Simulation summary

Na2Fe(AsO4)(CO3) (space group P21/m) by r²SCAN+U => average Bader volume of Na 8.8 Å^3, average Bader volume of Fe 8.0 Å^3, average Bader volume of C 3.4 Å^3, average Bader volume of As 7.7 Å^3, average Bader volume of O 16.7 Å^3
Al$_5$P$_3$As$_2$, (010) thin film, about 8 Å thick ({110} on the underlying cubic axes), with N for the outermost As by HSE06 => E$_{vac}$ − E$_{CBM}$ 3.64 eV
Fe$_5$SiB$_2$ (space group I4/mcm, no. 140) by PBEsol => ω$_p$ for majority-spin electrons 1.9 eV, density of states at the Fermi energy in the majority spin channel 0.33 per eV per atom, λ$_{ep}$ for majority-spin carriers 0.39, spin-resolved λ$_{tr}$ for the majority channel 0.39, Drude plasma energy ħω_p in the minority-spin channel 2.2 eV, minority-spin DOS at E$_F$ 0.62 per eV per atom
Pt$_2$MgSi (space group I4/mmm, no. 139), on the lattice of MgPt2Ga by SCAN+rVV10 => average DOS within approximately ±0.2 eV of the Fermi level 0.570 states/eV per atom, average v$_F$ 4.579 10⁵ m/s
AlIn$_4$AsN$_2$Sb$_2$ (space group Cm, no. 8) by PBEsol => calculated E$_{gap}$ 0.00 eV
AlF$_3$(01-12)/δ-NbN(100) interface by r²SCAN+rVV10 (remark: this method missed its lab check) => bulk static dielectric constant of the film material along the film normal 4.84, bulk high-frequency dielectric constant of the film material along the film normal 1.98
Nd1 Rh3 Si2 (space group P6/mmm) by r²SCAN => worst-axis ρ$_{0λ}$ 38.4 ×10⁻¹⁶ Ω m²
Zn2Hg2Se3Te (space group P3m1) by PBEsol (remark: without LO-TO splitting) => top zone-centre optical mode 220 cm⁻¹
GaBiO$_3$ (space group R3c, no. 161), at 300 K by r²SCAN => cubic force at classical thermal amplitudes (% of harmonic) 15, four-phonon scattering as a percentage of all scattering of heat-carrying phonons 12, 100 × κ$_C$/(κ$_P$ + κ$_C$) 14
YLi$_2$RbCl$_6$ (space group R-3, no. 148), at 2 GPa by MACE-MPA-0+D3(BJ) (machine-learned potential) => cell volume per atom 25.9 Å3/atom
Ge$_2$Sb$_2$Se$_5$ (space group P-3m1, no. 164) by r²SCAN+rVV10 => cell volume per atom 24.9 Å3/atom
InZn$_8$Au$_6$ (space group R-3, no. 148) by r²SCAN => worst-axis ρ$_{0λ}$ 13.5 ×10⁻¹⁶ Ω m²
Au2SbSe (space group Cm) by r²SCAN => ⟨q$_{Bader}$⟩(Au) -0.20 e, ⟨q$_{Bader}$⟩(Sb) 0.75 e, ⟨q$_{Bader}$⟩(Se) -0.36 e
Mo$_2$TaTi (space group Fm-3m, no. 225) by r²SCAN (remark: metallic, and in good metals electrons carry most of the heat) => Pugh's ductility index (B/G) 4.97, longitudinal sound velocity 4.95 km/s, shear sound velocity 1.97 km/s, average sound speed v$_{avg}$ 2.24 km/s, T$_{Debye}$ 263 K, minimum lattice thermal conductivity κ$_{min}$ 0.77 W m-1 K-1
Ni$_4$TiZr$_2$Sb$_4$ (space group I-42m, no. 121), mobile electrons by r²SCAN+SOC (remark: The undoped crystal's own electrons and holes change the coefficient by 10 μV/K or more up to 10¹⁸ per cm³ at 600 K and up to 10¹⁹ at 900 K, and the second set's often at heavier doping and lower temperature too. Those values hang on the gap, and on giving electrons and holes the same relaxation time. HSE06 gives these bands a gap of 0.69 eV) => S at carrier concentration 1e+18 cm⁻³ and T = 600 K -475 μV/K, S at carrier concentration 1e+19 cm⁻³ and T = 600 K -479 μV/K, S at carrier concentration 1e+20 cm⁻³ and T = 600 K -288 μV/K, S at carrier concentration 1e+21 cm⁻³ and T = 600 K -126 μV/K
MgPt (space group P4/mmm) by r²SCAN => Pt 5d orbital occupancy per atom 9.4, centre of gravity of the occupied Pt 5d states with respect to the Fermi energy -3.32 eV
Sn$_4$CaSe$_5$ (space group Immm, no. 71), free holes by HSE06+SOC => maximum S²σ/τ at 300 K for abs(S) ≥ 100 μV/K 2.9 ×10¹⁰ W/(m K² s), maximum S²σ/τ at 600 K for abs(S) ≥ 100 μV/K 16 ×10¹⁰ W/(m K² s)
C$_{16}$H$_{10}$ZnN$_4$O$_2$ (space group P-1, no. 2), at 2 GPa by HSE06+D3 => lattice parameter a 3.619 Å, length of lattice vector b 8.296 Å, unit-cell edge length c 10.28 Å, crystal density 1.977 g cm⁻³, mean nearest-neighbour distance 1.195 Å, shortest O–X distance (X in the first shell) 1.285 Å
Mg3Rh2Cd3 (space group P-62m) by r²SCAN => cell volume per atom 18.1 Å3/atom
amorphous HfO$_2$ with a crystalline AlW overlayer by r²SCAN with HSE06 band edges (remark: a learned potential made the glass; doubtful) => φ$_{Bp}$ 4.223 eV
Ti3Ni4Bi2Sb2 (space group I-42m) by r²SCAN => calculated E$_{gap}$ 0.61 eV
Hg$_2$MgEr (space group Fm-3m, no. 225) by LDA => bulk elastic modulus 83 GPa
Pd$_2$As (space group Cmc2$_1$, no. 36) by r²SCAN => real relative permittivity (n² − k²) at 633 nm -4.6, optical dielectric constant (imaginary part, 633 nm) 20
Ta$_2$NdO$_6$F (space group Imma, no. 74) by HSE06 under pressure (with r²SCAN's cells and pressures) (remark: 4f levels left out) => dE_g/d ln V of the lowest direct gap (HSE06) -4.01 eV
Mg$_3$Te$_2$Se (space group Cc, no. 9), free holes by HSE06+SOC => S at carrier concentration 1e+18 cm⁻³ and T = 300 K 538 μV/K, S at carrier concentration 1e+19 cm⁻³ and T = 300 K 344 μV/K, S at carrier concentration 1e+20 cm⁻³ and T = 300 K 180 μV/K, S at carrier concentration 1e+21 cm⁻³ and T = 300 K 68 μV/K
tetragonal GeO$_2$(100) grown on Ag$_2$SO$_4$(111) by r²SCAN+rVV10 with HSE06 band edges => valence-band offset (film minus the substrate) -2.76 eV, conduction-band offset (film minus the substrate) -2.17 eV
Rb5KF6 (space group C2/m) by HSE06 => calculated E$_g$ (direct) 7.74 eV, calculated band gap in the presence of spin-orbit coupling 7.71 eV
IrSbP (space group P21/c), C on P's site, in the growth that favours it most by r²SCAN with HSE06 band edges (remark: further charges may be stable) => charge-state 0 formation energy (E$_F$ at the VB maximum) 3.38 eV, charge-state -1 formation energy (E$_F$ at the VB maximum) 3.39 eV
BiSr$_2$O$_4$ (space group Pbam, no. 55) by r²SCAN => bulk elastic modulus 100 GPa
Zn$_2$RbBO$_3$Cl$_2$ (space group R32, no. 155) by PBEsol => average high-frequency dielectric constant 2.539, isotropically averaged refractive index n(λ → ∞) 1.593
Mg2CdO3 (space group Immm) by r²SCAN => cell volume per atom 10.7 Å3/atom
non-crystalline As$_2$Se$_3$ by r²SCAN+rVV10 (remark: a learned potential made the glass; this method failed its lab check; its conductivities tend to be low) => κ$_{AF}$(600 K) 0.151 W m-1 K-1